First-principles data

crystal & space group & functional & m*$_{e}$ along the lightest axis [m_0] & largest principal value of the conduction-band effective mass tensor [m_0] & energy separation to the next conduction band at the CBM [eV] & minimum energy separation to the next conduction band for states near the CBM [eV] & magnitude of the exchange splitting of the conduction band edge [eV] & hole effective mass in the lightest direction [m_0] \\
\hline
MgCdTe$_{2}$ & I$\bar{4}$2d, No. 122 & r2SCAN+rVV10 & 0.17 & 0.17 & 0.89 & 0.81 & 0.00 & 0.77 \\